{"formula": "NbCoPtSi2", "sg": "I-4m2", "xc": "HSE12", "volume of the conventional unit cell (10 atoms) [Å³]": 137.5}
{"formula": "ErVO4", "sg": "I41/a", "xc": "r2SCAN+rVV10", "volume of the conventional unit cell [Å³]": 273.1, "number of formula units Z": 4}
{"formula": "CaMgSbI", "sg": "R-3m", "xc": "rVV10", "volume of the conventional unit cell (hexagonal axes, Z = 6) [Å³]": 804.4, "volume per atom [Å³]": 33.52}
{"formula": "Cu2HfAs2", "sg": "P-3m1, No. 164", "xc": "SG4", "volume of the conventional unit cell (5 atoms) [Å³]": 82.60}
{"formula": "BaCaZr2O6", "sg": "Fm-3m, No. 225", "xc": "PBEsol", "volume of the conventional unit cell [Å³]": 568.1, "number of formula units Z": 4}
{"formula": "Co5NiIn6", "sg": "Cmmm, No. 65", "xc": "r²SCAN", "volume of the conventional unit cell (24 atoms) [Å³]": 364.5}
{"formula": "Be4CdTe5", "sg": "I-4m2", "xc": "r²SCAN", "volume of the conventional unit cell (20 atoms) [Å³]": 498.7}
{"formula": "SnGeSe2", "sg": "P4/mmm", "xc": "LDA", "volume of the conventional unit cell [Å³]": 93.47, "number of formula units Z": 1, "volume per atom [Å³]": 23.37}
{"formula": "CdHgZn2S4", "sg": "Amm2, No. 38", "xc": "Stillinger-Weber (force field)", "volume of the conventional unit cell [Å³]": 355.8, "number of atoms in the cell": 16, "volume per atom [Å³]": 22.23}
{"formula": "Ba3CrSe5", "sg": "P63/mcm, No. 193", "xc": "r2SCAN+U", "volume of the conventional unit cell [Å³]": 507.4, "number of atoms in the cell": 18}
{"formula": "SrAuGe3", "sg": "I4mm, No. 107", "xc": "r²SCAN", "volume of the conventional unit cell (10 atoms) [Å³]": 216.9}
{"formula": "Al2Se3", "sg": "Cc, No. 9", "xc": "HSE06", "volume of the conventional unit cell [Å³]": 509.2, "number of atoms in the cell": 20, "volume per atom [Å³]": 25.46}
{"formula": "GeMn2F6", "sg": "P-31m, No. 162", "xc": "HSE06", "volume of the conventional unit cell [Å³]": 125.9, "number of formula units Z": 1, "volume per atom [Å³]": 13.99}
{"formula": "V2OCl4", "sg": "P21/m, No. 11", "xc": "r2SCAN+U+rVV10", "volume of the conventional unit cell (14 atoms) [Å³]": 280.6}
{"formula": "Ti3AlC", "sg": "Pm-3m, No. 221", "xc": "LDA", "volume of the conventional unit cell (5 atoms) [Å³]": 69.06, "volume per atom [Å³]": 13.81}
{"formula": "BaAgSi", "sg": "P63/mmc, No. 194", "xc": "PET-OMat-S (machine-learned potential)", "volume of the conventional unit cell (Z = 2) [Å³]": 171.4}